Calculations on La₃Pd₄Si₂ in C2/m with r2SCAN meta-GGA yield a mean Bader charge (La) of 1.60 e, a mean Bader charge (Pd) of -1.05 e and a mean Bader charge (Si) of -0.30 e.
Calculations on Fr₂RbTaTe₄ in I-42m with r2SCAN+rVV10 yield an electron mass (in the ab plane) of 0.86 m_e and an electron mass (along c) of 0.94 m_e.
Calculations on GdO₃Ti in P6₃/mmc with mTASK (remark: doubtful) yield a theoretical band gap of 0.0 eV.
Calculations on As₄CdGa₂Si in I-42m with r2SCAN meta-GGA yield a bulk modulus of 70 GPa.
Calculations on Cu₂HgSe₃SnTe in Cm with HISS yield a theoretical band gap of 0.8 eV.
With r2SCAN+rVV10 with HSE06 band edges, we obtain for As incorporated on the S sublattice (As(S)) in Rb₂S₂ in P-62m (Wyckoff position 4h (1/3, 2/3, 0.18), at the chemical potential limit that most favours the defect) a formation energy with Fermi level in mid gap of 2.24 eV.
Calculations on As₈Hf₄Ni₃ in P-4m2 with r2SCAN meta-GGA yield a density of 9.86 g/cm³, an energy above competing phases of 36 meV/atom, a cohesive energy of 4.88 eV/atom and a states at Fermi level of 0.26 per eV per atom.
Calculations on amorphous Al61Si25Ti14 oxide with r2SCAN+rVV10 (remark: a learned potential made the glass; this method failed its lab check; its conductivities tend to be low) yield a Allen-Feldman thermal conductivity at 300 K of 1.19 W/(m K) and a thermal diffusivity at 300 K of 0.521 mm²/s.
With r2SCAN meta-GGA, we obtain for Zn4P6N12Se in I-43m a nearest neighbours (P–N) of 1.63 Å, a nearest neighbours (Zn–N) of 2.02 Å and a nearest neighbours (Zn–Se) of 2.45 Å.
Calculations on CsCoF3 in C2/m with r2SCAN+U yield an energy above hull of 0.0 meV/atom and a density of 4.96 g/cm³.
With r2SCAN with HSE06 band edges, we obtain for Ga incorporated on the Ge sublattice (Ga(Ge)) in Ba₂Ge in Pnma (in the growth limit that most favours this defect) a formation energy with Fermi level in mid gap of 0.28 eV.
Calculations on ScRuPtGa in F-43m with r2SCAN meta-GGA yield a unscreened plasma energy of free electrons of 2.54 eV, a lowest plasmon of 14.18 eV, a sunlight absorbed by an opaque piece of 47 %, a daylight through a 10 nm film of 29 % and a mean interband ε2 from 800 to 2500 nm of 38.